Computed values

compound  symmetry  system  functional  result
orthorhombic Fe2InSc6  Immm  -  r2SCAN  ⟨q_Bader⟩(Sc) 1.15 e; ⟨q_Bader⟩(Fe) -2.24 e; ⟨q_Bader⟩(In) -2.40 e
orthorhombic Bi2CsGaK2  Ibam  -  r2SCAN+rVV10  Vzz at the Cs nucleus -13.8 ×10²¹ V/m²; Cs-site field-gradient asymmetry parameter 0.02; magnitude of CQ(Cs) 1.14 MHz; highest-frequency Cs NQR line 0.245 MHz; Vzz at the K nucleus -2.26 ×10²¹ V/m²; K-site field-gradient asymmetry parameter 0.16
tetragonal Al3Y4Zn  P4/mmm  -  HSE06  calculated band-gap energy 0.00 eV
monoclinic Al2GaSb3  Cc  Si at the Al position, Wyckoff position 4a (-0.0, 0.25, 0.5)  r2SCAN+rVV10 with HSE06 band edges  zero-phonon line (ZPL) for hole capture at q = -1 1.22 eV
monoclinic IrY3Zn3  C2/m  -  r2SCAN  free-carrier plasma frequency 2.93 eV; square root of the mean-square Fermi velocity 3.02 ×10⁵ m/s; electrical resistivity times electron MFP 18.8 ×10⁻¹⁶ Ω m²; smallest principal plasma frequency 2.04 eV; Drude plasma energy (maximum over directions) 3.84 eV; product of bulk resistivity and mean free path (ρ0λ) along the optimal axis 11.6 ×10⁻¹⁶ Ω m²
ZrPd8Al2  C2/m  -  r2SCAN  reflectivity for light of wavelength 450 nm 56 %; reflectivity for light of wavelength 550 nm 54 %; reflectivity for light of wavelength 633 nm 54 %; reflectivity for light of wavelength 650 nm 54 %
triclinic C12H8ClNO2S2  P-1  -  r2SCAN+rVV10  splitting of the top two valence bands 0.19 eV
orthorhombic N6WZr3  Cmc2_1  -  HSE06, with r2SCAN's spin-orbit correction  calculated absorber energy bandgap (Eg) in the photodiode 2.59 eV
β-lithium orthotantalate  -  Li-on-Ta antisite, at the allowed chemical potentials that minimize its formation energy  r2SCAN with HSE06 band edges  defect formation enthalpy with the Fermi energy at midgap 1.98 eV
monoclinic As4Ba3Si2  C2/c  Ge at the As position, 8f site at (0.25, 0.2, 0.29), most favorable growth conditions for the defect  r2SCAN+rVV10 with HSE06 band edges  defect formation enthalpy with the Fermi energy at midgap 1.18 eV
BZT (barium zinc tantalate)  -  -  HSEsol  calculated band-gap energy 5.01 eV
trigonal LiNaS2Zn  P3m1  -  AFQMC on cohesion (against r2SCAN)  AFQMC correction to the cohesive energy 0.06 eV atom⁻¹
NbCr3Al2C2  P3m1  -  LDA  D(E) averaged from about 0.2 eV below to about 0.2 eV above EF 0.701 states/eV per atom
orthorhombic In3O2Sr7  Cmmm  -  r2SCAN  modulus of elasticity in shear 27.4 GPa; Young's modulus E 67.0 GPa; Poisson ratio (ν) 0.22; crystallographic density Dx 4.80 g/cm3; bulk modulus 40.1 GPa; universal anisotropy index (5G_V/GR + KV/KR − 6) 0.39
monoclinic Au2F8Mn  P2_1/c  -  r2SCAN+U  enthalpy of formation -1.71 eV atom⁻¹
tetragonal GePb4S3Se2  I4mm  -  HSE06  calculated band-gap energy 0.98 eV